Calculated properties

Formula, Symmetry, Functional, Result
Cd3HgS2Se2, "R3m, No. 160", DFT (LDA), unit cell volume (hexagonal axes) 625.7 Å³; number of atoms in the cell 24; volume per atom 26.07 Å³
VNiSi, F-43m, DFT (r2SCAN), cell volume V (Z = 4) 161.7 Å³